Computed values

When the 155Gd Mössbauer spectrum of cubic double perovskite Ba2GdO6Ru is calculated with r2SCAN meta-GGA, the isomer shift against a source in SmPd3 (Gd) is 0.46 mm/s, the quadrupole coupling (Gd) is -0.14 mm/s, the field gradient Vzz (Gd) is -0.31 ×10²¹ V/m² and the field gradient's asymmetry (Gd) is 0.05.